| crystal | functional | remark | RPBE activation energy for N₂* dissociation [eV] |
|---|---|---|---|
| (10-10) theta-tantalum nitride surface | RPBE | on the Ta side of (10−10), next to Ta | 1.41 |